Calculated properties

At the r²SCAN level, SrAuZn2Si (I4mm) shows a stiffness coefficient c11 of 140 GPa, a stiffness coefficient c12 of 29.1 GPa, a stiffness coefficient c13 of 58.3 GPa, a stiffness coefficient c33 of 128 GPa, a stiffness coefficient c44 of 41.5 GPa and a stiffness coefficient c66 of 31.3 GPa.
At the r²SCAN level, Y3Ni2CuAl3 (P-62m) shows a stiffness coefficient c11 of 141 GPa, a stiffness coefficient c12 of 58.9 GPa, a stiffness coefficient c13 of 83.0 GPa, a stiffness coefficient c33 of 130 GPa and a stiffness coefficient c44 of 64.1 GPa.
According to r²SCAN, Zn(N3)2 (zinc azide) (C2) has a stiffness coefficient c46 of 1.0 GPa.
At the r²SCAN level, Pt7InB2 (C222) shows a stiffness coefficient c55 of 142 GPa and a stiffness coefficient c66 of 59.2 GPa.
According to r²SCAN, BaSiO3 (barium metasilicate) (C2/c) has a stiffness coefficient c11 of 97.9 GPa, a stiffness coefficient c12 of 38.5 GPa, a stiffness coefficient c13 of 56.0 GPa, a stiffness coefficient c22 of 98.9 GPa, a stiffness coefficient c23 of 56.7 GPa and a stiffness coefficient c33 of 137 GPa.
At the r2SCAN+U level, SrNiO3 (strontium nickelate) (P63mc) shows a stiffness coefficient c11 of 177 GPa, a stiffness coefficient c12 of 53.2 GPa, a stiffness coefficient c13 of 20.3 GPa, a stiffness coefficient c33 of 225 GPa and a stiffness coefficient c44 of -0.5 GPa.
At the r²SCAN level, LaNiCu2 (P-1) shows a stiffness coefficient c44 of 23.7 GPa, a stiffness coefficient c55 of 30.6 GPa, a stiffness coefficient c66 of 27.8 GPa, a stiffness coefficient c14 of -0.5 GPa, a stiffness coefficient c15 of -8.8 GPa and a stiffness coefficient c16 of -11.5 GPa.
At the r²SCAN level, Sc2MgMn (P4/mmm) shows a stiffness coefficient c11 of 90.4 GPa, a stiffness coefficient c12 of 34.9 GPa, a stiffness coefficient c13 of 47.7 GPa, a stiffness coefficient c33 of 68.5 GPa, a stiffness coefficient c44 of 52.1 GPa and a stiffness coefficient c66 of 44.2 GPa.
According to r2SCAN+rVV10, CuPd2F11 (Ibam) (remark: elastically unstable) has a stiffness coefficient c44 of -2.6 GPa, a stiffness coefficient c55 of 11.6 GPa and a stiffness coefficient c66 of 11.0 GPa.
At the r²SCAN level, Hf5Pd3 (P4/mmm) shows a stiffness coefficient c11 of 209 GPa, a stiffness coefficient c12 of 96.5 GPa, a stiffness coefficient c13 of 121 GPa, a stiffness coefficient c33 of 178 GPa, a stiffness coefficient c44 of 61.3 GPa and a stiffness coefficient c66 of 56.3 GPa.
According to r²SCAN, Ni5Cu2Zn2 (C2/m) has a stiffness coefficient c44 of 111 GPa, a stiffness coefficient c55 of 111 GPa, a stiffness coefficient c66 of 102 GPa, a stiffness coefficient c15 of -1.2 GPa, a stiffness coefficient c25 of -2.8 GPa and a stiffness coefficient c35 of -0.7 GPa.
At the r²SCAN level, Pd8InSb2 (C2/m) shows a stiffness coefficient c11 of 165 GPa, a stiffness coefficient c12 of 117 GPa, a stiffness coefficient c13 of 106 GPa, a stiffness coefficient c22 of 179 GPa, a stiffness coefficient c23 of 133 GPa and a stiffness coefficient c33 of 220 GPa.